Calculated properties

PET-OMat-S (machine-learned potential) gives Ta4WV (P4/mmm, No. 123) a unit cell volume of 102.7 Å³, a number of atoms in the cell of 6 and a volume per atom of 17.12 Å³.